Q: What does PBEsol+DMFT give for CoNiZnZr (F222)?
A: The electronic heat capacity coefficient γ is 9.040 mJ/(mol K²).

Q: What does DFT (r2SCAN) give for As₃SSc₈Se₄ (R3̄m)?
A: The energy above hull is 18 meV/atom, the cohesive energy is 5.18 eV/atom, the states at Fermi level is 0.44 per eV per atom, the unenhanced Sommerfeld coefficient is 16.5 mJ/(mol K²) and the density is 4.80 g/cm³.

Q: What does r²SCAN+U+rVV10 give for F₁₂FeTa₂ (P1̄)?
A: The vibrational entropy (50 K) is 48 J/(mol K), the vibrational entropy (100 K) is 132 J/(mol K), the vibrational entropy (200 K) is 280 J/(mol K), the vibrational entropy (298 K) is 394 J/(mol K), the vibrational entropy (600 K) is 627 J/(mol K) and the vibrational entropy (1000 K) is 810 J/(mol K).

Task: estimate the DFT (r2SCAN) result for K₃NaO₉Os₂ (P6₃/mmc).
Answer: energy above hull 0.0 meV/atom, cohesive energy 4.57 eV/atom, states at Fermi level 0.13 per eV per atom, unenhanced Sommerfeld coefficient 4.7 mJ/(mol K²), density 4.99 g/cm³ and formation energy with spin-orbit coupling -1.543 eV/atom